Calculated properties

Formula	Symmetry	Functional	Result
Pb2IrO3	Immm	HSEsol	unit cell volume 183.5 Å³; number of atoms in the cell 12
AlCo2Fe	Fm-3m	PET-OMat-S (machine-learned potential)	unit cell volume (16 atoms) 184.4 Å³; volume per atom 11.53 Å³